Calculated properties

With DFT (r2SCAN), we obtain for Sc2Pt2Au [P4/mbm] a ρλ product along the least favorable axis of 14.9 ×10⁻¹⁶ Ω m².

With DFT (r2SCAN), we obtain for LaNiZnGa2 [Imm2, orthorhombic] a ρλ product along the least favorable axis of 16.5 ×10⁻¹⁶ Ω m².

Calculations on BiAs [R3m, rhombohedral] with r2SCAN+rVV10 yield a ρλ product along the least favorable axis of 970 ×10⁻¹⁶ Ω m².

With DFT (r2SCAN), we obtain for Ru5RhAl6 [Cmmm] a ρλ product along the least favorable axis of 8.49 ×10⁻¹⁶ Ω m².

Calculations on Ag5BiS6 [C2/m, monoclinic] with DFT (r2SCAN) yield a ρλ product along the least favorable axis of 78.4 ×10⁻¹⁶ Ω m².

With r2SCAN+rVV10, we obtain for Ca5As2 [P-1, triclinic] a ρλ product along the least favorable axis of 539 ×10⁻¹⁶ Ω m².

Calculations on alpha-Y with DFT (r2SCAN) yield a ρλ product along the least favorable axis of 24.7 ×10⁻¹⁶ Ω m² and a degree of transport spin polarisation of 10 %.

With DFT (r2SCAN), we obtain for Sc2Co2Ga [Immm, orthorhombic] a ρλ product along the least favorable axis of 39.1 ×10⁻¹⁶ Ω m².

Calculations on Ti4V2Ge3C3 [C2/c] with DFT (r2SCAN) yield a ρλ product along the least favorable axis of 25.6 ×10⁻¹⁶ Ω m².

With DFT (r2SCAN), we obtain for Ba12PtAu6 [R-3] a ρλ product along the least favorable axis of 56.6 ×10⁻¹⁶ Ω m².

With DFT (r2SCAN), we obtain for BaCuSi2 [Pmmn, orthorhombic] a ρλ product along the least favorable axis of 286 ×10⁻¹⁶ Ω m².

Calculations on HfNi2Al5 [I4/mmm, tetragonal] with DFT (r2SCAN) yield a ρλ product along the least favorable axis of 33.6 ×10⁻¹⁶ Ω m².

Calculations on Ca4LaAg5 [P4/mmm, tetragonal] with DFT (r2SCAN) yield a ρλ product along the least favorable axis of 19.2 ×10⁻¹⁶ Ω m².

Calculations on Sc4CuAg3 [P4/mmm, tetragonal] with DFT (r2SCAN) yield a ρλ product along the least favorable axis of 12.6 ×10⁻¹⁶ Ω m².

With DFT (r2SCAN), we obtain for Sr2Mg3Zn2 [C2/m, monoclinic] a ρλ product along the least favorable axis of 24.6 ×10⁻¹⁶ Ω m².

Calculations on Cr3Mn5 [Cmmm, orthorhombic] with DFT (r2SCAN) yield a ρλ product along the least favorable axis of 12.9 ×10⁻¹⁶ Ω m² and a degree of transport spin polarisation of 82 %.

Calculations on Mg5GaSn4 [P4/mmm, tetragonal] with DFT (r2SCAN) yield a ρλ product along the least favorable axis of 14.7 ×10⁻¹⁶ Ω m².

With DFT (r2SCAN), we obtain for PtCu2Au8 [C2/m, monoclinic] a ρλ product along the least favorable axis of 10.6 ×10⁻¹⁶ Ω m².

With DFT (r2SCAN), we obtain for Sc2NiSi2 [P4/mbm, tetragonal] a ρλ product along the least favorable axis of 34.3 ×10⁻¹⁶ Ω m².

Calculations on Cu3Au8In2 [Cmmm, orthorhombic] with DFT (r2SCAN) yield a ρλ product along the least favorable axis of 13.8 ×10⁻¹⁶ Ω m².

With DFT (r2SCAN), we obtain for Y2MnPdC [P4/mmm] a ρλ product along the least favorable axis of 26.1 ×10⁻¹⁶ Ω m².

Calculations on BaAg2AlTe4 [I-42m, tetragonal] with r2SCAN+rVV10 yield a ρλ product along the least favorable axis of 69.0 ×10⁻¹⁶ Ω m².

With DFT (r2SCAN), we obtain for Y2Pd3CuSi4 [P-4m2, tetragonal] a ρλ product along the least favorable axis of 19.8 ×10⁻¹⁶ Ω m².

With DFT (r2SCAN), we obtain for Sc4In [I4/mmm, tetragonal] a ρλ product along the least favorable axis of 103 ×10⁻¹⁶ Ω m².